Calculated properties

- tetragonal Pb$_{2}$HfTiO$_{6}$ (I4mm, #107): LDA cell volume 254.7 Å³, number of formula units Z 2
- chlorargyrite (AgCl): PBE cell volume 174.5 Å³, number of atoms in the cell 8
- tetragonal LiV$_{4}$O$_{5}$ (I4/m, #87): r²SCAN cell volume 186.0 Å³, number of formula units Z 2, volume per atom 9.300 Å³
- D022 TaAl$_{3}$: PBE cell volume 127.9 Å³, number of atoms in the cell 8, volume per atom 15.98 Å³
- MgBeO2 (I-42d): r²SCAN cell volume 144.6 Å³, number of atoms in the cell 16, volume per atom 9.040 Å³
- Zr3V2Ge3 (P63/mcm): r²SCAN cell volume 279.5 Å³, number of atoms in the cell 16
- cubic YPb$_{3}$ (Pm$\bar{3}$m, #221): PET-OMat-S (machine-learned potential) cell volume (Z = 1) 117.6 Å³, volume per atom 29.39 Å³
- monoclinic C$_{18}$H$_{12}$CuN$_{2}$O$_{2}$ (P2$_{1}$/c, #14): r2SCAN+rVV10 cell volume 651.0 Å³, number of atoms in the cell 70
- tetragonal LiV$_{2}$F$_{6}$ (P4$_{2}$/mnm, #136): r2SCAN+U+rVV10 cell volume (Z = 2) 199.4 Å³, volume per atom 11.08 Å³
- trigonal AgPd (P3m1, #156): LDA cell volume 60.15 Å³, number of atoms in the cell 4, volume per atom 15.04 Å³
- orthorhombic YPd$_{2}$Si (Pnma, #62): PBEsol cell volume 273.6 Å³, number of formula units Z 4
- tetragonal LaScPt$_{2}$Zn (I$\bar{4}$m2, #119): AM05 cell volume 202.5 Å³, number of formula units Z 2
- cubic Hf$_{4}$N$_{3}$ (I$\bar{4}$3m, #217): r²SCAN cell volume 740.3 Å³, number of formula units Z 8
- orthorhombic Cs$_{2}$HgSn$_{3}$Se$_{8}$ (P2$_{1}$2$_{1}$2$_{1}$, #19): rVV10 cell volume 1913 Å³, number of atoms in the cell 56
- monoclinic MoMn$_{2}$C (C2/c, #15): r²SCAN cell volume 193.8 Å³, number of formula units Z 4, volume per atom 12.11 Å³
- rhombohedral Fe$_{3}$V$_{2}$CrO$_{8}$ (R$\bar{3}$m, #166): PBE+U cell volume (hexagonal axes) 475.4 Å³, number of formula units Z 3
- BaSiF6 (R-3): PET-MAD-S 1.6 (machine-learned potential) cell volume (hexagonal axes) 324.9 Å³, number of atoms in the cell 24, volume per atom 13.54 Å³
- TiP-type HfP: PBEsol cell volume 140.1 Å³, number of formula units Z 4
- monoclinic K$_{2}$S$_{2}$O$_{7}$ (C2/c, #15): r²SCAN cell volume (44 atoms) 654.3 Å³
- monoclinic In$_{4}$AgAu$_{7}$Bi$_{2}$Sb$_{2}$ (Cm, #8): PET-OMAD-S (machine-learned potential) cell volume (32 atoms) 693.3 Å³
- SnHg3Se4 (I-42m): PBEsol cell volume 494.4 Å³, number of formula units Z 2, volume per atom 30.90 Å³
- ZnGa2SiAs4 (I-42m): r²SCAN cell volume (Z = 2) 353.6 Å³, volume per atom 22.10 Å³
- cubic ScIr$_{2}$Ga (Fm$\bar{3}$m, #225): SevenNet-l3i5 (machine-learned potential) cell volume 246.8 Å³, number of atoms in the cell 16
- rhombohedral AgInTe$_{2}$ (R3m, #160): PBEsol cell volume (hexagonal axes, Z = 3) 397.4 Å³
- V3C (Cmcm): PET-MAD-S 1.6 (machine-learned potential) cell volume (Z = 4) 171.2 Å³
- orthorhombic Bi$_{3}$SbO$_{7}$ (Cmcm, #63): r²SCAN cell volume 645.0 Å³, number of atoms in the cell 44
- monoclinic PbZrTi$_{2}$O$_{7}$ (P2$_{1}$/m, #11): r²SCAN cell volume (Z = 2) 286.4 Å³
- A15 V$_{3}$Ir (Pm$\bar{3}$n, #223): r2SCAN+rVV10 cell volume 106.8 Å³, number of atoms in the cell 8
- Pt2GeSn (Pmmn): r²SCAN cell volume 149.2 Å³, number of formula units Z 2
- orthorhombic MgScInAl (Pmmm, #47): PET-OMAD-S (machine-learned potential) cell volume (4 atoms) 79.23 Å³, volume per atom 19.81 Å³
- monoclinic Ti$_{3}$RhCo$_{4}$Ir$_{4}$ (P2/m, #10): PET-OMat-S (machine-learned potential) cell volume 158.5 Å³, number of atoms in the cell 12
- rhombohedral NaZn$_{4}$P$_{3}$ (R$\bar{3}$m, #166): r²SCAN cell volume (hexagonal axes) 442.6 Å³, number of formula units Z 3, volume per atom 18.44 Å³